Simulation summary

r²SCAN+rVV10 and r²SCAN predicts that Ba₅P₂OS (Cmc2₁) has a largest longitudinal piezoelectric stress constant of 0.66 C m⁻² and a maximum effective transverse piezoelectric stress constant of a clamped thin film of 1.32 C m⁻².
r²SCAN gives Nb₃LaSr₃O₁₂ (R3) a largest longitudinal piezoelectric stress constant of 1.11 C m⁻², a max. longitudinal piezo coefficient d of 9.5 pC/N, a maximum shear piezoelectric coefficient d of 18.7 pC/N, an unsigned hydrostatic piezo coefficient dh of 2.2 pC/N, a largest longitudinal piezoelectric voltage constant of 20.2 mV m/N and a largest electromechanical coupling k_t² of 1.2 %.
r²SCAN+rVV10 and r²SCAN predicts that ZnCdTeSe (R3m) has a largest longitudinal piezoelectric stress constant of 0.13 C m⁻², a max. longitudinal piezo coefficient d of 2.2 pC/N, a maximum shear piezoelectric coefficient d of 3.7 pC/N, an unsigned hydrostatic piezo coefficient dh of 0.1 pC/N, a largest longitudinal piezoelectric voltage constant of 24.5 mV m/N and a largest electromechanical coupling k_t² of 0.2 %.
r²SCAN predicts that Al₂PbO₄ (Ama2) has a largest longitudinal piezoelectric stress constant of 0.65 C m⁻², a max. longitudinal piezo coefficient d of 10.9 pC/N, a maximum shear piezoelectric coefficient d of 27.2 pC/N, an unsigned hydrostatic piezo coefficient dh of 2.5 pC/N, a largest longitudinal piezoelectric voltage constant of 98.5 mV m/N and a largest electromechanical coupling k_t² of 3.6 %.
r²SCAN+rVV10 and r²SCAN predicts that AgPSe₂ (P2₁2₁2₁) has a largest longitudinal piezoelectric stress constant of 0.04 C m⁻², a max. longitudinal piezo coefficient d of 2.4 pC/N, a maximum shear piezoelectric coefficient d of 6.1 pC/N, an unsigned hydrostatic piezo coefficient dh of 0.0 pC/N, a largest longitudinal piezoelectric voltage constant of 27.8 mV m/N and a largest electromechanical coupling k_t² of 0.1 %.
r²SCAN+rVV10 and r²SCAN predicts that CH₃LaO₇S (P4₃) has a largest longitudinal piezoelectric stress constant of 0.42 C m⁻², a max. longitudinal piezo coefficient d of 4.7 pC/N, an unsigned hydrostatic piezo coefficient dh of 3.9 pC/N, a largest longitudinal piezoelectric voltage constant of 68.6 mV m/N, a largest electromechanical coupling k_t² of 2.7 % and a maximum effective transverse piezoelectric stress constant of a clamped thin film of 0.27 C m⁻².
r²SCAN predicts that sulvanite NbCu₃Se₄ has a largest longitudinal piezoelectric stress constant of 0.13 C m⁻², a max. longitudinal piezo coefficient d of 3.2 pC/N, a maximum shear piezoelectric coefficient d of 5.6 pC/N, an unsigned hydrostatic piezo coefficient dh of 0.0 pC/N, a largest longitudinal piezoelectric voltage constant of 49.6 mV m/N and a largest electromechanical coupling k_t² of 0.4 %.
PBEsol+U predicts that NbZrO₄ (I4₁md) has a largest longitudinal piezoelectric stress constant of 0.22 C m⁻², a max. longitudinal piezo coefficient d of 1.1 pC/N, a maximum shear piezoelectric coefficient d of 2.4 pC/N, an unsigned hydrostatic piezo coefficient dh of 0.6 pC/N, a largest longitudinal piezoelectric voltage constant of 2.9 mV m/N and a largest electromechanical coupling k_t² of 0.0 %.
r²SCAN+U and HSE06 predicts that NiTi₃Sn₂P₆O₂₄ (R3) has a largest longitudinal piezoelectric stress constant of 0.71 C m⁻², a max. longitudinal piezo coefficient d of 4.6 pC/N, a maximum shear piezoelectric coefficient d of 5.3 pC/N, an unsigned hydrostatic piezo coefficient dh of 9.1 pC/N, a largest longitudinal piezoelectric voltage constant of 39.6 mV m/N and a largest electromechanical coupling k_t² of 3.5 %.
r²SCAN+rVV10 and r²SCAN gives wurtzite-stannite SnHgAg₂S₄ a largest longitudinal piezoelectric stress constant of 0.61 C m⁻², a max. longitudinal piezo coefficient d of 15.1 pC/N, a maximum shear piezoelectric coefficient d of 32.5 pC/N, an unsigned hydrostatic piezo coefficient dh of 1.1 pC/N, a largest longitudinal piezoelectric voltage constant of 119 mV m/N and a largest electromechanical coupling k_t² of 3.2 %.
r²SCAN+U and HSE06 gives CrTa2O5N (Pmn21) a largest longitudinal piezoelectric stress constant of 1.59 C m⁻², a max. longitudinal piezo coefficient d of 5.7 pC/N, a maximum shear piezoelectric coefficient d of 13.1 pC/N, an unsigned hydrostatic piezo coefficient dh of 2.4 pC/N, a largest longitudinal piezoelectric voltage constant of 16.4 mV m/N and a largest electromechanical coupling k_t² of 1.8 %.
r²SCAN predicts that Sr₃BaGe₂ (Pmc2₁) has a largest longitudinal piezoelectric stress constant of 0.32 C m⁻², a max. longitudinal piezo coefficient d of 8.5 pC/N, a maximum shear piezoelectric coefficient d of 13.2 pC/N, an unsigned hydrostatic piezo coefficient dh of 2.3 pC/N, a largest longitudinal piezoelectric voltage constant of 31.2 mV m/N and a largest electromechanical coupling k_t² of 0.6 %.
r²SCAN+rVV10 and r²SCAN predicts that MgSrBaSbAs (Cmc2₁) has a largest longitudinal piezoelectric stress constant of 0.40 C m⁻², a max. longitudinal piezo coefficient d of 12.8 pC/N, a maximum shear piezoelectric coefficient d of 28.1 pC/N, an unsigned hydrostatic piezo coefficient dh of 0.7 pC/N, a largest longitudinal piezoelectric voltage constant of 90.9 mV m/N and a largest electromechanical coupling k_t² of 2.1 %.
r²SCAN+U and HSE06 gives WFeMn₂O₆ (P1) a largest longitudinal piezoelectric stress constant of 1.46 C m⁻², a max. longitudinal piezo coefficient d of 9.9 pC/N, a maximum shear piezoelectric coefficient d of 19.6 pC/N, an unsigned hydrostatic piezo coefficient dh of 7.5 pC/N, a largest longitudinal piezoelectric voltage constant of 46.3 mV m/N and a largest electromechanical coupling k_t² of 3.9 %.
r²SCAN+U and HSE06 predicts that Mn₆OF₁₁ (Cm) has a largest longitudinal piezoelectric stress constant of 0.47 C m⁻², a max. longitudinal piezo coefficient d of 4.3 pC/N, a maximum shear piezoelectric coefficient d of 6.5 pC/N, an unsigned hydrostatic piezo coefficient dh of 1.6 pC/N, a largest longitudinal piezoelectric voltage constant of 56.9 mV m/N and a largest electromechanical coupling k_t² of 1.9 %.
r²SCAN+U and HSE06 predicts that UCaLiF₈ (I4̄) has a largest longitudinal piezoelectric stress constant of 0.18 C m⁻², a largest electromechanical coupling k_t² of 0.9 %, a largest thickness-shear coupling k² of 7.5 %, a maximum effective transverse piezoelectric stress constant of a clamped thin film of 0.46 C m⁻² and a maximum thin-film energy harvesting figure of merit of 2.6 GPa.
r²SCAN+rVV10 and r²SCAN predicts that Zn3TeSe2 (Cc) has a largest longitudinal piezoelectric stress constant of 0.01 C m⁻², a max. longitudinal piezo coefficient d of 0.1 pC/N, a maximum shear piezoelectric coefficient d of 0.2 pC/N, an unsigned hydrostatic piezo coefficient dh of 0.1 pC/N, a largest longitudinal piezoelectric voltage constant of 0.9 mV m/N and a largest electromechanical coupling k_t² of 0.0 %.
r²SCAN and HSE06 predicts that VCu₃O₆ (Cmc2₁) has a largest longitudinal piezoelectric stress constant of 0.19 C m⁻², a max. longitudinal piezo coefficient d of 3.8 pC/N, a maximum shear piezoelectric coefficient d of 7.6 pC/N, an unsigned hydrostatic piezo coefficient dh of 0.8 pC/N, a largest longitudinal piezoelectric voltage constant of 33.4 mV m/N and a largest electromechanical coupling k_t² of 0.3 %.
r²SCAN predicts that Sn₃In₄O₁₂ (P1) has a largest longitudinal piezoelectric stress constant of 0.45 C m⁻², a max. longitudinal piezo coefficient d of 3.6 pC/N, a maximum shear piezoelectric coefficient d of 6.5 pC/N, an unsigned hydrostatic piezo coefficient dh of 0.8 pC/N, a largest longitudinal piezoelectric voltage constant of 23.1 mV m/N and a largest electromechanical coupling k_t² of 0.5 %.
r²SCAN+rVV10 and r²SCAN gives GaScSr₂Se₅ (Cmc2₁) a largest longitudinal piezoelectric stress constant of 0.14 C m⁻², a max. longitudinal piezo coefficient d of 3.3 pC/N, a maximum shear piezoelectric coefficient d of 6.9 pC/N, an unsigned hydrostatic piezo coefficient dh of 3.1 pC/N, a largest longitudinal piezoelectric voltage constant of 26.9 mV m/N and a largest electromechanical coupling k_t² of 0.2 %.
r²SCAN+U and HSE06 predicts that Co₂Mg₃O₇ (Cmc2₁) has a largest longitudinal piezoelectric stress constant of 0.58 C m⁻², a max. longitudinal piezo coefficient d of 2.5 pC/N, a maximum shear piezoelectric coefficient d of 2.9 pC/N, an unsigned hydrostatic piezo coefficient dh of 0.1 pC/N, a largest longitudinal piezoelectric voltage constant of 17.4 mV m/N and a largest electromechanical coupling k_t² of 0.7 %.
r²SCAN gives Zn₂HgS₃ (Fdd2) a largest longitudinal piezoelectric stress constant of 0.36 C m⁻², a max. longitudinal piezo coefficient d of 4.8 pC/N, a maximum shear piezoelectric coefficient d of 8.4 pC/N, an unsigned hydrostatic piezo coefficient dh of 0.2 pC/N, a largest longitudinal piezoelectric voltage constant of 44.7 mV m/N and a largest electromechanical coupling k_t² of 1.0 %.
r²SCAN+U and HSE06 gives ZrFeSbO₆ (P312) a largest longitudinal piezoelectric stress constant of 0.01 C m⁻², a max. longitudinal piezo coefficient d of 0.0 pC/N, a maximum shear piezoelectric coefficient d of 0.1 pC/N, an unsigned hydrostatic piezo coefficient dh of 0.0 pC/N, a largest longitudinal piezoelectric voltage constant of 0.1 mV m/N and a largest electromechanical coupling k_t² of 0.0 %.
r²SCAN gives MoO3 (Pna21) a largest longitudinal piezoelectric stress constant of 2.87 C m⁻², a max. longitudinal piezo coefficient d of 22.0 pC/N, a largest electromechanical coupling k_t² of 4.4 %, a largest thickness-shear coupling k² of 10.3 %, a maximum effective transverse piezoelectric stress constant of a clamped thin film of 2.46 C m⁻² and a maximum thin-film energy harvesting figure of merit of 5.2 GPa.
r²SCAN+rVV10 and r²SCAN predicts that Tl3TaS4 (I-43m) has a largest longitudinal piezoelectric stress constant of 0.57 C m⁻², an unsigned hydrostatic piezo coefficient dh of 0.0 pC/N and a largest electromechanical coupling k_t² of 6.6 %.
r²SCAN gives PdNa₂S₂ (Cmc2₁) a largest longitudinal piezoelectric stress constant of 0.09 C m⁻², a max. longitudinal piezo coefficient d of 5.1 pC/N, a maximum shear piezoelectric coefficient d of 11.5 pC/N, an unsigned hydrostatic piezo coefficient dh of 0.1 pC/N, a largest longitudinal piezoelectric voltage constant of 45.7 mV m/N and a largest electromechanical coupling k_t² of 0.1 %.
r²SCAN+U and HSE06 gives MoV₂CrO₆ (R3) a largest longitudinal piezoelectric stress constant of 0.49 C m⁻², a max. longitudinal piezo coefficient d of 1.2 pC/N, a maximum shear piezoelectric coefficient d of 3.0 pC/N, an unsigned hydrostatic piezo coefficient dh of 2.5 pC/N, a largest longitudinal piezoelectric voltage constant of 9.8 mV m/N and a largest electromechanical coupling k_t² of 0.5 %.